{"compound": "triclinic InPtF6", "space_group": "#2", "method": "DFT (r2SCAN)", "mh* at 19° from [1−1−1] [mₑ]": 16, "mh* at 12° from [1−11] [mₑ]": 29}
{"compound": "triclinic C8H9BF5NS", "space_group": "#2", "method": "r2SCAN+rVV10", "m*h,a [mₑ]": 3.0}
{"compound": "triclinic C16H12F3NO4", "space_group": "#2", "method": "r2SCAN+rVV10", "hole mass 3° off the ab-plane normal [mₑ]": 2.5, "effective hole mass along a direction 14° from the a axis [mₑ]": 4.3, "mh* (17° from b*) [mₑ]": 15}
{"compound": "monoclinic TiBaSe3", "space_group": "#9", "method": "r2SCAN+rVV10", "mh* at 13° from [10−1] [mₑ]": 0.50, "m*h,b [mₑ]": 0.52, "mh* at 21° from [101] [mₑ]": 2.0}
{"compound": "rhombohedral CuLi2NaF6", "space_group": "#146", "method": "DFT (r2SCAN)", "effective mass of holes in the a–b plane [mₑ]": 28}
{"compound": "Fr2CaI2Cl2", "space_group": "I4/mmm", "method": "r2SCAN+rVV10", "effective mass of holes in the a–b plane [mₑ]": 1.5, "hole mass parallel to the c-axis [mₑ]": 6.7}
{"compound": "rhombohedral La2(C3H2O6)3·6H2O", "space_group": "#155", "method": "r2SCAN+rVV10", "effective mass of holes in the a–b plane [mₑ]": 6.5, "hole mass parallel to the c-axis [mₑ]": 2.5}
{"compound": "orthorhombic GaDy3S6", "space_group": "#36", "method": "DFT (r2SCAN)", "m*h,a [mₑ]": 0.39, "hole mass parallel to the c-axis [mₑ]": 0.85, "m*h,b [mₑ]": 24}
{"compound": "C12H14Cl2N2OS", "space_group": "P-1", "method": "r2SCAN+rVV10", "effective hole mass along a direction 6° from the a axis [mₑ]": 5.5, "mh* at 10° from [1−1−1] [mₑ]": 32, "mh* at 3° from [01−1] [mₑ]": 40}